Calculated properties

Task: estimate the hybrid DFT (HSE06) result for Cu(HSeO3)2 [P21/c].
Answer: optical permittivity ε_opt 3.07, index of refraction (n) 1.75, birefringence 0.164, electronic zero-frequency reflectivity R(0) 0.075 and electronic part of the polarisability (αel) 13.5 Å³ per formula unit

Q: What does PET-OMat-S (machine-learned potential) give for ordered Cd0.75Zn0.25Te [I-42m]?
A: The formation enthalpy is -0.5 eV atom⁻¹.

Q: What does PET-OMat-S (machine-learned potential) give for Ni3AuIn2 [P6/mmm] (-0.8% biaxial strain in the (0001) plane)?
A: The energy relative to the unstrained structure is 1.507 meV atom⁻¹ and the mean in-plane stress σ∥ (positive = tensile) is -1.801 GPa.

Q: What does r²SCAN+U give for orthoferrite TmFeO3?
A: The ratio of bulk to shear moduli (K/G) is 2.14, the longitudinal speed of sound is 6.27 km s⁻¹, the transverse speed of sound is 3.36 km s⁻¹, the Debye sound velocity vD is 3.76 km s⁻¹, the θD is 503 K and the minimal lattice thermal conductivity (k_min) is 1.5 W/m·K.
In the lab, it shows a longitudinal speed of sound of 6.2 km/s (from domain-wall velocity anomaly) and a transverse speed of sound of 3450 m/s (from domain-wall velocity plateau).

Q: What does DFT (r2SCAN) give for CsCu2F5 [P21/c]?
A: The theoretical minimum direct energy gap is 1.31 eV.

Q: What does PET-MAD-S 1.6 (machine-learned potential) give for Hg4SSe2Te [P4mm]?
A: The formation enthalpy is -0.1 eV atom⁻¹.

Q: What does HSE12 give for AuPd2CuSn2 [P3m1]?
A: The electronic density of states near the Fermi level (within about 0.2 eV) is 0.229 states/eV per atom.

Q: What does DFT (r2SCAN) give for BiPt3O8 [P63mc]?
A: The DOS(EF) (with SOC) is 0.18 per eV per atom.

Q: What does PET-MAD-S 1.6 (machine-learned potential) give for HfPtGe [P63mc]?
A: The lowest zone-center optical phonon frequency (negative if imaginary) is 74.57 1/cm.

Task: estimate the r²SCAN+rVV10 result for ordered ZrS0.5Te1.5 [P-3m1].
Answer: volume per atom 30 A^3/atom

Task: estimate the DFT (r2SCAN) result for Sc2IrAl8 [P4/mmm].
Answer: modulus of rigidity 73.9 GPa, Young's modulus 180 GPa, Poisson ratio (ν) 0.21, calculated density 4.40 g/cm3, K 105 GPa and universal anisotropy index A^U 0.11

Task: estimate the r²SCAN+rVV10 result for BaZn3Sb3 [P63/m].
Answer: ħω_p (intraband, unscreened) 2.24 eV, smallest principal value of unscreened ħω_p 2.06 eV, lowest bulk plasmon energy 11.90 eV, total solar absorptance of an opaque surface 64 %, T_lum (film thickness 10 nm) 46 % and width of the hyperbolic frequency range 0.00 eV

Q: What does DFT (r2SCAN) give for a (0 0 1)-oriented Gd3Co2Ge4 surface [C2/m] (Ge termination above Gd and, on the other side, Gd termination above Co)?
A: The average surface energy is 1.15 J m⁻² and the isotropic part of the mean tensile surface stress is 1.7 N/m.

Q: What does HSE06+D3(BJ) give for alpha-SeO2 (remark: without LO-TO splitting)?
A: The ω_max(Γ) is 973 1/cm.

Task: estimate the r²SCAN+U result for BiCoSeO6 [P-31c] (at 600 K).
Answer: median phonon mean free path for heat conduction 4.3 nm, median heat-carrier speed 2.4 km s⁻¹ and median relaxation time of heat-carrying phonons 3.0 ps

Task: estimate the r²SCAN+rVV10 result for a Rh (001) coating on scheelite-structured HfGeO4 (001) (remark: this method failed a lab check: a work of adhesion's change between two substrates).
Answer: W_sep 1.59 J m⁻², Wad (capped at 2γ_metal) 1.59 J m⁻² and contact angle θ 119 deg

Q: What does DFT-LDA give for SiGeSb2Se6 [R3]?
A: The theoretical band gap is 0.4 eV.

Q: What does HSE06 + spin-orbit coupling give for holes in MgSe [R3m]?
A: The maximum power factor divided by relaxation time at 300 K is 8.4 ×10¹⁰ W/(m K² s), the maximum power factor divided by relaxation time at 600 K is 20 ×10¹⁰ W/(m K² s) and the maximum power factor divided by relaxation time at 900 K is 34 ×10¹⁰ W/(m K² s).

Task: estimate the r²SCAN shifted to the HSE06 gap result for YRhO3 [C2/c].
Answer: theoretical onset energy in excess of the band gap Eg 0.05 eV, threshold energy for direct absorption of 10 per micrometer 2.86 eV, absorption coefficient at 589 nm from direct transitions 0.00 per μm and ideal solar cell efficiency for a 0.5 μm thick absorber with direct absorption only 9.3 %

Q: What does HSEsol give for PbAlO(BO3) [Pnma]?
A: The elastic constant C33 is 152 GPa, the elastic constant C44 is 94.9 GPa and the elastic constant C66 is 65.2 GPa.

Task: estimate the DFT (PBEsol) result for Mg4In2AsPN8 [Pm].
Answer: G_Hill 72.78 GPa, aggregate Young's modulus Y (VRH) 187.1 GPa, maximum zone-centre vibrational frequency of the computational cell 876.5 1/cm, mixing enthalpy with respect to Pmn21 Mg2InPN4 and Pmn21 Mg2InAsN4 4.220 meV atom⁻¹, Poisson's ratio from the Hill-averaged bulk and shear moduli 0.285 and longitudinal sound speed in the polycrystalline material 7.277 km s⁻¹

Task: estimate the DFT (r2SCAN) result for a (0001)-oriented AgCu5O3 surface [P-3m1].
Answer: surface energy 0.4 J m⁻²

Q: What does r²SCAN+rVV10 give for ordered Hg0.5Cd0.5Te [Pbcn]?
A: The ΔE_hull is 29 meV atom⁻¹, the crystal binding energy relative to isolated atoms is 2.08 eV atom⁻¹, the calculated density is 7.12 g/cm3 and the heat of formation with spin-orbit effects included is -0.309 eV atom⁻¹.

Q: What does r²SCAN+rVV10 give for CuSe2O5 [C2/c]?
A: The separation of the two highest valence bands in the VBM spin channel is 0.00 eV.